When TiTe (space group I41md) is calculated with DFT (PBEsol), the unit cell volume (8 atoms) is 162.7 Å³.

When Al$_3$MnSc$_4$ (space group No. 123) is calculated with PET-OMat-S (machine-learned potential) (remark: doubtful: it relaxed to a cell whose proportions differ from the given one's by over 8%), the conventional cell volume is 147.9 Å³ and the number of formula units Z is 1.

When WSTe (space group No. 160) is calculated with PBE+D3(BJ), the volume of the unit cell (hexagonal axes, Z = 3) is 185.1 Å³.

When IrAgF$_6$ (space group No. 132) is calculated with DFT (PBE), the unit cell volume is 242.6 Å³ and the number of atoms in the cell is 16.

We ran r2SCAN+U on CuTmO$_3$ (space group No. 62) and found that its cell volume V (Z = 4) is 209.0 Å³.

We ran r2SCAN meta-GGA on Al$_3$Hf (space group No. 139) and found that its unit cell volume (24 atoms) is 403.7 Å³ and its volume per atom is 16.82 Å³.

When calcium fluosilicate (CaSiF6) (space group Fm-3m) is calculated with DFT (PBEsol), the volume of the conventional unit cell (Z = 4) is 487.2 Å³.

We ran DFT (PBEsol) on Tm$_3$B$_5$O$_{12}$ (space group No. 53) and found that its conventional cell volume (80 atoms) is 720.0 Å³.

We ran DFT (PBEsol) on Pt$_2$MoWTa$_4$ (space group No. 38) and found that its cell volume V is 263.6 Å³ and its number of atoms in the cell is 16.

When WVB$_4$ (space group No. 47) is calculated with r2SCAN+SOC, the unit cell volume is 49.64 Å³ and the number of formula units Z is 1.

We ran DFT-LDA on CoMn$_2$AuO$_4$ (space group No. 47) and found that its volume of the unit cell is 81.43 Å³, its number of atoms in the cell is 8 and its volume per atom is 10.18 Å³.

When In$_2$AlMnBa (space group No. 123) is calculated with DFT (PBEsol), the volume of the unit cell is 120.7 Å³, the number of atoms in the cell is 5 and the volume per atom is 24.15 Å³.

When Ga$_3$NiCo$_2$ (space group No. 123) is calculated with r2SCAN meta-GGA, the unit cell volume is 70.80 Å³, the number of atoms in the cell is 6 and the volume per atom is 11.80 Å³.

When CaLu2O4 (space group Cmcm) is calculated with r2SCAN meta-GGA, the conventional cell volume (28 atoms) is 373.0 Å³ and the volume per atom is 13.32 Å³.

We ran r2SCAN+rVV10 on SnNaSbTe$_3$ (space group No. 156) and found that its cell volume is 188.9 Å³ and its number of formula units Z is 1.

When SrYAgSe3 (space group Cmcm) is calculated with HISS, the volume of the unit cell (Z = 4) is 617.3 Å³.

We ran r2SCAN+SOC on GaAlCu$_3$Y$_2$ (space group No. 8) and found that its unit-cell volume is 252.0 Å³ and its number of atoms in the cell is 14.

We ran r2SCAN meta-GGA on CuLuPbSe$_2$S (space group No. 63) and found that its conventional cell volume (Z = 4) is 538.6 Å³ and its volume per atom is 22.44 Å³.

We ran r2SCAN meta-GGA on UCsO$_3$Br (space group No. 11) and found that its volume of the conventional unit cell is 292.7 Å³, its number of formula units Z is 2 and its volume per atom is 24.39 Å³.

We ran BEEF-vdW on VO$_2$(R) and found that its unit cell volume (6 atoms) is 60.47 Å³.

We ran r2SCAN meta-GGA on AgYCs$_2$Br$_6$ (space group No. 225) and found that its unit cell volume is 1428 Å³, its number of atoms in the cell is 40 and its volume per atom is 35.69 Å³.

When Ta$_2$K$_3$AsSe$_{11}$ (space group No. 9) is calculated with RPBE (remark: it relaxed far from the starting structure), the cell volume (68 atoms) is 2311 Å³.

When Pd$_5$Ag$_3$ (space group No. 44) is calculated with DFT (PBEsol), the cell volume is 244.3 Å³, the number of atoms in the cell is 16 and the volume per atom is 15.27 Å³.

We ran r2SCAN meta-GGA on Zr$_3$Y$_4$O$_{12}$ (space group No. 12) and found that its volume of the conventional unit cell (Z = 2) is 508.8 Å³.